r2SCAN gives EuRuRhGe2 (space group I-4m2) a 450 nm reflectance of 44 %, a 550 nm reflectance of 47 %, a 633 nm reflectance of 47 % and a 650 nm reflectance of 47 %.
r2SCAN gives Mg3Ga7 (space group C2/m) a 450 nm reflectance of 87 %, a 550 nm reflectance of 86 %, a 633 nm reflectance of 86 % and a 650 nm reflectance of 87 %.
r2SCAN predicts that Pt3AgGa2 (space group P4/mmm) has a 450 nm reflectance of 51 %, a 550 nm reflectance of 52 %, a 633 nm reflectance of 55 % and a 650 nm reflectance of 56 %.
r2SCAN predicts that Sc4AuAl3 (space group P4/mmm) has a 450 nm reflectance of 51 %, a 550 nm reflectance of 55 %, a 633 nm reflectance of 57 % and a 650 nm reflectance of 58 %.
r2SCAN gives Ag5Au5Ga2 (space group C2/m) a 450 nm reflectance of 63 %, a 550 nm reflectance of 77 %, a 633 nm reflectance of 81 % and a 650 nm reflectance of 81 %.
r2SCAN gives RhTi6S12 (space group C2/m) a 450 nm reflectance of 35 %, a 550 nm reflectance of 35 %, a 633 nm reflectance of 39 % and a 650 nm reflectance of 41 %.
r2SCAN gives Ag3Zn3Al (space group P6_3/m) a 450 nm reflectance of 65 %, a 550 nm reflectance of 59 %, a 633 nm reflectance of 51 % and a 650 nm reflectance of 50 %.
r2SCAN gives Pt8Al2Si (space group C2/m) a 450 nm reflectance of 53 %, a 550 nm reflectance of 58 %, a 633 nm reflectance of 58 % and a 650 nm reflectance of 58 %.
r2SCAN predicts that PdPt4Au4 (space group I4/mmm) has a 450 nm reflectance of 59 %, a 550 nm reflectance of 65 %, a 633 nm reflectance of 68 % and a 650 nm reflectance of 69 %.
r²SCAN+rVV10 predicts that SrAu2Te2 (space group P-3m1) has a 450 nm reflectance of 39 %, a 550 nm reflectance of 35 %, a 633 nm reflectance of 34 % and a 650 nm reflectance of 34 %.
r2SCAN gives Sm2CdGe2 (space group P4/mbm) a 450 nm reflectance of 51 %, a 550 nm reflectance of 52 %, a 633 nm reflectance of 48 % and a 650 nm reflectance of 47 %.
r2SCAN predicts that Ca3Au4Zn2Sn2 (space group P-3m1) has a 450 nm reflectance of 52 %, a 550 nm reflectance of 60 %, a 633 nm reflectance of 66 % and a 650 nm reflectance of 67 %.